DFT results

HfNb6Mo5 [P-3m1, no. 164]
functional: r2SCAN
volume of the unit cell (Z = 1): 205.3 Å³

NpGa2Ge [P4/mmm, no. 123]
functional: r2SCAN
volume of the unit cell (4 atoms): 77.52 Å³
volume per atom: 19.38 Å³

Ga2As2Te5 [P-3m1]
functional: rev-vdW-DF2
unit cell volume: 244.6 Å³
number of atoms in the cell: 9
volume per atom: 27.18 Å³

Ta2VSe4S2 [R3m]
functional: r2SCAN+rVV10
unit-cell volume (hexagonal axes, 27 atoms): 562.4 Å³

PdSnBi [R-3m, no. 166]
functional: rVV10
unit-cell volume (hexagonal axes): 466.8 Å³
number of atoms in the cell: 18

Ge3C [P-4m2, no. 115]
functional: PBEsol
unit cell volume: 67.36 Å³
number of formula units Z: 1
volume per atom: 16.84 Å³

NaSr3Nb6W3Te3O36 [P1, no. 1]
functional: r2SCAN
unit cell volume: 699.4 Å³
number of atoms in the cell: 52

antimony tritelluride [R-3m, no. 166]
functional: PBE+D3
unit cell volume (hexagonal axes, 15 atoms): 492.3 Å³
volume per atom: 32.82 Å³

RbGaO2 [P-62c, no. 190]
functional: r2SCAN
conventional cell volume (Z = 6): 497.8 Å³
volume per atom: 20.74 Å³

Lu15W8TcO48 [P2]
functional: r2SCAN
conventional cell volume (72 atoms): 849.6 Å³
volume per atom: 11.80 Å³

ZrNi2ZnAl4 [I4/mmm, no. 139]
functional: r2SCAN
conventional cell volume (16 atoms): 230.1 Å³
volume per atom: 14.38 Å³

holmium cobaltite [Pnma, no. 62]
functional: HSEsol
unit-cell volume: 195.0 Å³
number of atoms in the cell: 20